Computed values

compound	space group	case	method	remark	result
Rb2CeYS4	P2/m	-	r2SCAN+rVV10	-	nearest neighbours (Y–S) 2.77 Å; nearest neighbours (Ce–S) 2.86 Å; nearest neighbours (Rb–S) 3.29 Å
EuBiO2I	P21/m	-	r2SCAN	-	net moment 1.40 μB/atom
Ga2TeSe2	I41md	tellurium-on-gallium antisite defect	HSE06	From another starting structure this defect rearranged the whole cell, so a lower form exists, its energies are upper limits, and its levels may be wrong	transition level above valence band (+2/+1) 0.04 eV; transition level below conduction band (+2/+1) 2.48 eV; transition level above valence band (+1/0) 0.78 eV; transition level below conduction band (+1/0) 1.75 eV; transition level above valence band (0/-1) 0.99 eV; transition level below conduction band (0/-1) 1.53 eV
Sr2Ge3O8	P21/c	-	r2SCAN0	-	static permittivity 8.6
Sc4Ir7Si6	Im-3m	-	PBEsol + SOC	-	electron phonon coupling lambda 0.32; three lowest branches share of lambda 8 %; superconducting temperature 0.00 K; superconducting temperature anisotropic 0.00 K; Sommerfeld coefficient with phonon enhancement 24 mJ/(K² mol of formula units); states of both spins at Fermi level 0.45 per eV per atom
Cs2CeI2Br4	I4/mmm	-	r2SCAN+rVV10	has imaginary modes	highest phonon frequency 221 cm-1; highest longitudinal phonon frequency at gamma 221 cm-1
ZnGa2SeS3	P1	holes in the valence band	r2SCAN + SOC	-	Seebeck coefficient at 600 K (doping 1e+18 per cm³) 679 μV/K; Seebeck coefficient at 600 K (doping 1e+19 per cm³) 482 μV/K; Seebeck coefficient at 600 K (doping 1e+20 per cm³) 293 μV/K; Seebeck coefficient at 600 K (doping 1e+21 per cm³) 144 μV/K
AgMg2AlTe4	I-42m	-	G₀W₀@r2SCAN	-	complexity factor of the electrons by G0W0 0.9; electron mass by G0W0, in the lightest direction 0.17 mₑ; electron mass by G0W0, in the heaviest direction 0.17 mₑ; assured complexity factor of the electrons by G0W0 0.9; assured density-of-states mass of the electrons by G0W0 0.16 mₑ
CoPdZrSi2	F222	-	HSE06	-	energy of formation -0.74 eV/atom
Ca2Ni3PtSb4	P-4m2	-	r2SCAN	-	states at the Fermi level 0.50 per eV per atom
WTa2	P-1	-	LDA	-	density of states within about 0.2 eV of the Fermi level 0.941 states/eV per atom
Ti3V3Pt2	R32	-	r2SCAN	-	log moment slope with log volume 8.48; hydrostatic bulk modulus 181 GPa
KY2CuBr8	P-1	-	r2SCAN+rVV10	-	mean electron mass 1.50 m_e
LuZn3Hf3F21	C2/c	-	PBE0	-	electronic permittivity 1.95; lowest optical vibration at Γ 27 cm⁻¹; highest vibration at Γ, with the longitudinal shift 656 cm⁻¹
MnGeF4	Pmn21	-	HSE06	-	calculated least direct gap 5.09 eV
NaZnGa3GeTe4	P213	-	r2SCAN+rVV10	-	volume 27.6 Å³/atom